DFT results

| Formula | Symmetry | Method | Result |
|---|---|---|---|
| rhombohedral niobium diselenide | R-3m, #166 | HSE06+D3(BJ) | unit cell volume (hexagonal axes, 18 atoms) 363.6 Å³; volume per atom 20.20 Å³ |
| Ag2SbGaSe4 | Aem2 | DFT (r2SCAN) | unit cell volume (32 atoms) 894.0 Å³; volume per atom 27.94 Å³ |
| orthorhombic copper indium sulfide | Pna2_1, #33 | hybrid DFT (HSE06) | unit cell volume 344.8 Å³; number of atoms in the cell 16; volume per atom 21.55 Å³ |
| trigonal PtSn2S3Se3 | P3m1, #156 | MACE-MPA-0+D3(BJ) (machine-learned potential) | unit cell volume 203.9 Å³; number of formula units Z 1 |
| hexagonal Nb3SnS6 | P6_3/mcm, #193 | DFT (r2SCAN) | unit cell volume 425.8 Å³; number of atoms in the cell 20 |
| monoclinic SmK3As2S8 | C2/c, #15 | HSEsol | unit cell volume 1542 Å³; number of atoms in the cell 56 |
| tetragonal AlCoCuO4 | P4_122, #91 | r2SCAN+U | unit cell volume 274.1 Å³; number of atoms in the cell 28; volume per atom 9.790 Å³ |
| orthorhombic BeHF | I2_12_12_1, #24 | DFT (PBEsol) | unit cell volume 126.4 Å³; number of atoms in the cell 12 |
| cubic sodium hexafluorotantalate | Fm-3m, #225 | MS-B86bl | unit cell volume (32 atoms) 633.0 Å³; volume per atom 19.78 Å³ |
| tetragonal Pd2CoMo | P4/mmm, #123 | EAM (force field) | unit cell volume 58.03 Å³; number of formula units Z 1 |
| monoclinic AlMn3Te6 | Pm, #6 | SevenNet-0 (machine-learned potential) | unit cell volume 300.2 Å³; number of atoms in the cell 10 |
| monoclinic Fe2NpGe2 | C2/m, #12 | DFT (r2SCAN) | unit cell volume 172.3 Å³; number of atoms in the cell 10 |